Simulation summary

With HSE06, we obtain for In2Al5P3Sb4 (R3m) a cell volume (hexagonal axes, Z = 3) of 1128 Å³.
With r2SCAN+rVV10, we obtain for TlTaNiS3 (Cmcm) a cell volume of 459.8 Å³ and a number of atoms in the cell of 24.